- Nb5Ru6Ga [#12]: r2SCAN ρ × λ (worst axis) 27.6 ×10⁻¹⁶ Ω m²
- delafossite CuRhO2 [#166], copper on the rhodium site: HSE06 (remark: further charges may be stable) E(0/-) - E_VBM 0.34 eV, E_CBM - E(0/-) 1.91 eV
- AuPt2Zn [#119], -1% biaxial strain in the (001) plane: r2SCAN min. optical phonon freq. at Γ (imag. as negative) 84.66 cm-1
- Fe2WO6 [Pnnm]: r2SCAN with spin–orbit coupling MAE per unit volume 0.43 MJ/m³, magnetocrystalline anisotropy energy 0.14 meV per magnetic atom
- K2Cr2AsSe6 [#12]: r2SCAN+rVV10 Nv at room temperature 9.4e+19 per cm³, valence-band separation Ev1 − Ev2 within the VBM spin channel 0.40 eV, depth of the opposite-spin valence-band top below the VBM 0.25 eV
- Fe4O5F3 [#7]: r2SCAN+U shifted to the HSE06 gap refractive index along the b axis at 589 nm 2.91, index of refraction at 26° to the a-axis for a wavelength of 589 nm 2.93, principal refractive index at 589 nm (axis inclined 20° to c) 3.99
- amorphous B47N41C7H5 at 2.951 g/cm³: r2SCAN+rVV10 (remark: a learned potential made the glass) harmonic cV at 100 K 0.0998 J/g·K, harmonic cV at 150 K 0.249 J/g·K, harmonic cV at 200 K 0.434 J/g·K, harmonic cV at 250 K 0.627 J/g·K, harmonic cV at room temperature 0.811 J/g·K, harmonic cV at 400 K 1.12 J/g·K
- La2PtBiSb [P-6m2]: G0W0@HSE06 with spin-orbit coupling E_inv (G0W0, negative for inverted bands) -0.32 eV, energy margin of the class assignment at the G0W0 level 0.32 eV, lasting inversion energy from one-shot GW -0.32 eV
- Bi3FeO7 [#4], (100) surface plane, top layer 2 Bi, then O, from the bulk band edges: r2SCAN+U surface EA 4.0 eV
- UVP [#62]: r2SCAN average QTAIM charge of U 0.78 e, average QTAIM charge of V 0.80 e, average QTAIM charge of P -1.58 e
- RbNa5Be8O11 [#2], at 300 K: r2SCAN frequency at 50% cumulative lattice thermal conductivity 216 cm-1, frequency at 90% cumulative lattice thermal conductivity 585 cm-1
- InCl [Cmcm], +1.5% biaxial strain in the (001) plane, other dimensions held: LDA total energy per atom referenced to zero strain 0.757 meV atom⁻¹, mean in-plane stress σ∥ (positive = tensile) 0.807 GPa